- Sc2InAlGa2N6 (space group #6): SevenNet-l3i5 (machine-learned potential) bulk modulus B_0 142 GPa
- Ba4SrSb3O12 (space group #229): r2SCAN bulk modulus B_0 127 GPa